Q: What does r²SCAN+rVV10 give for SbNH3F6 [C2/c, no. 15]?
A: The unit cell volume is 917.0 Å³ and the number of formula units Z is 8.

Q: What does r2SCAN give for WGa9 [P4/nmm, no. 129]?
A: The unit cell volume (Z = 8) is 1503 Å³.

Q: What does r²SCAN+rVV10 give for SiP2N4S [Pnma, no. 62]?
A: The unit cell volume (Z = 4) is 341.8 Å³.

Task: estimate the r²SCAN+D3(BJ) result for Hf2Ti2SnS10 [C2/m].
Answer: unit cell volume 636.8 Å³ and number of atoms in the cell 30

Task: estimate the r2SCAN result for CsNa2F3 [Immm, no. 71].
Answer: unit cell volume 207.4 Å³ and number of atoms in the cell 12

Q: What does SevenNet-l3i5 (machine-learned potential) give for PtNiSi2 [Pmc21, no. 26]?
A: The unit cell volume is 109.4 Å³ and the number of formula units Z is 2.

Task: estimate the HSE06 result for BaMgAg2 [R-3m, no. 166].
Answer: unit cell volume (hexagonal axes, Z = 3) 351.7 Å³ and volume per atom 29.31 Å³

Q: What does r2SCAN give for K2OsCdH6 [P-3m1, no. 164]?
A: The unit cell volume is 157.0 Å³, the number of atoms in the cell is 10 and the volume per atom is 15.70 Å³.

Task: estimate the r²SCAN+D3(BJ) result for Sn5GeAs6 [Cm, no. 8].
Answer: unit cell volume (Z = 2) 652.4 Å³

Task: estimate the r2SCAN result for LaAgZnAs2 [P3m1, no. 156].
Answer: unit cell volume (Z = 1) 114.1 Å³

Task: estimate the r²SCAN+rVV10 result for VS2 [R-3m, no. 166].
Answer: unit cell volume (hexagonal axes, Z = 3) 162.8 Å³

Q: What does BLYP give for HfNi2Si2 [I4/mmm, no. 139]?
A: The unit cell volume is 142.8 Å³ and the number of formula units Z is 2.